Simulation summary

hexagonal LaZnSi (P6_3/mmc) / PBEsol / lowest optical phonon at the zone centre (negative if imaginary): 102.4 cm⁻¹
rhombohedral Cd4MgSTe4 (R3m) / PET-OMAD-S (machine-learned potential) / lowest optical phonon at the zone centre (negative if imaginary): 20.37 cm⁻¹
orthorhombic CaScZn4 (Pmmm), under biaxial strain of +2% in the (001) plane, other dimensions fixed / HSE06 / lowest optical phonon at the zone centre (negative if imaginary): 79.55 cm⁻¹
cubic SrLaAuGa (F-43m), at the lattice parameters of CaLaAuGa / PBEsol / lowest optical phonon at the zone centre (negative if imaginary): 69.20 cm⁻¹
B5PAsSb3 (R3m) / CHGNet 0.3.0 (machine-learned potential) / lowest optical phonon at the zone centre (negative if imaginary): 47.49 cm⁻¹
rhombohedral Cd2Zn3S2Te3 (R3m), 1 GPa / HSE06 / lowest optical phonon at the zone centre (negative if imaginary): 25.85 cm⁻¹
orthorhombic HfNb (Cmmm) / PBEsol / lowest optical phonon at the zone centre (negative if imaginary): -34.10 cm⁻¹
Cu5Si (Cmmm) / HSE06 / lowest optical phonon at the zone centre (negative if imaginary): 125.0 cm⁻¹
trigonal ZnSiN2 (P3m1) / PBEsol / lowest optical phonon at the zone centre (negative if imaginary): 162.7 cm⁻¹
rhombohedral Y6CoO12 (R-3) / PBEsol / lowest optical phonon at the zone centre (negative if imaginary): 102.8 cm⁻¹
monoclinic Ag2TiCrS4 (P2/m), at the lattice parameters of Na2TiCrS4 / HSE06 / lowest optical phonon at the zone centre (negative if imaginary): -252.1 cm⁻¹
rhombohedral Ag2HfCl6 (R-3) / PET-MAD-S 1.6+D3(BJ) (machine-learned potential) / lowest optical phonon at the zone centre (negative if imaginary): 40.59 cm⁻¹
C54 TiSi2 / r2SCAN / lowest optical phonon at the zone centre (negative if imaginary): 196.1 cm⁻¹
tetragonal Hf2Ir (I4/mmm) / optPBE-vdW / lowest optical phonon at the zone centre (negative if imaginary): 107.6 cm⁻¹
orthorhombic BaMnO2 (Cmcm), at the lattice parameters of BaCuO2 / MACE-MPA-0 (machine-learned potential) / lowest optical phonon at the zone centre (negative if imaginary): -33.32 cm⁻¹
cubic NbOs3 (Pm-3m) / PBEsol / lowest optical phonon at the zone centre (negative if imaginary): 126.1 cm⁻¹